C14 NbCo2 [#194] | DFT (r2SCAN) | phonon cutoff frequency 336 cm-1 | phonon band centre 176 cm-1 | Debye temperature from the mean phonon frequency 338 K | largest frequency gap in the phonon band structure 0 cm-1 | ZPE 32.8 meV atom⁻¹ | specific isochoric heat capacity c_v at T = 298 K 0.332 J/(g K) [experimental value: NbCo2 (MgCu2 type, Fd-3m): Debye temperature 495 K (calorimetric, extrapolated to 0 K)]
K2AgP [Cmcm] | r2SCAN+rVV10 | phonon cutoff frequency 328 cm-1 | zone-center wavenumber ν_LO of the highest longitudinal mode 328 cm-1 | phonon band centre 132 cm-1 | Debye temperature from the mean phonon frequency 253 K | largest frequency gap in the phonon band structure 12 cm-1 | ZPE 24.5 meV atom⁻¹
Sb4Se3S3 [#11] | r2SCAN+rVV10 | phonon cutoff frequency 328 cm-1 | zone-center wavenumber ν_LO of the highest longitudinal mode 328 cm-1 | phonon band centre 142 cm-1 | Debye temperature from the mean phonon frequency 273 K | largest frequency gap in the phonon band structure 9 cm-1 | ZPE 26.5 meV atom⁻¹
Cr3RhN [#221] | DFT (r2SCAN) | phonon cutoff frequency 695 cm-1 | phonon band centre 278 cm-1 | Debye temperature from the mean phonon frequency 533 K | largest frequency gap in the phonon band structure 167 cm-1 | ZPE 51.7 meV atom⁻¹ | specific isochoric heat capacity c_v at T = 298 K 0.382 J/(g K)
RbSb2 [#12] | r2SCAN+rVV10 | phonon cutoff frequency 187 cm-1 | zone-center wavenumber ν_LO of the highest longitudinal mode 186 cm-1 | phonon band centre 88 cm-1 | Debye temperature from the mean phonon frequency 170 K | largest frequency gap in the phonon band structure 56 cm-1 | ZPE 16.4 meV atom⁻¹
inverse spinel Zn2SnO4 [#91] | DFT (r2SCAN) | phonon cutoff frequency 658 cm-1 | phonon band centre 337 cm-1 | Debye temperature from the mean phonon frequency 647 K | largest frequency gap in the phonon band structure 0 cm-1 | ZPE 62.7 meV atom⁻¹ | specific isochoric heat capacity c_v at T = 298 K 0.437 J/(g K)
BiGaTeO6 [#149] | DFT (r2SCAN) | phonon cutoff frequency 724 cm-1 | zone-center wavenumber ν_LO of the highest longitudinal mode 724 cm-1 | phonon band centre 362 cm-1 | Debye temperature from the mean phonon frequency 695 K | largest frequency gap in the phonon band structure 0 cm-1 | ZPE 67.4 meV atom⁻¹
TiSn9O20 [C2/m] | DFT (r2SCAN) | phonon cutoff frequency 774 cm-1 | phonon band centre 385 cm-1 | Debye temperature from the mean phonon frequency 738 K | largest frequency gap in the phonon band structure 22 cm-1 | ZPE 71.5 meV atom⁻¹ | specific isochoric heat capacity c_v at T = 298 K 0.385 J/(g K)